Simulation summary

Experimentally, PuH3 (trigonal, P-3c1) has a density of 9.61 g/cm³. tetragonal PuH$_3$ (plutonium trihydride) (I4/mmm, tetragonal) was studied in DFT-r2SCAN, where its volumetric mass density equals 11.05 g/cm³, its signed distance to the hull of all other phases (positive above) equals 45 meV atom⁻¹, its cohesive energy (E$_{coh}$) equals 3.11 eV/atom and its electronic DOS g(E$_F$) equals 0.09 per eV per atom.

Measurements on SnAlCuS4 (α, cubic) find a density of 4.171 g/cm³ (calculated from X-ray cell). orthorhombic SnAlCuS$_4$ (Cmcm, orthorhombic) was studied in DFT-r2SCAN, where its volumetric mass density equals 3.96 g/cm³, its signed distance to the hull of all other phases (positive above) equals 119 meV atom⁻¹ and its cohesive energy (E$_{coh}$) equals 3.87 eV/atom.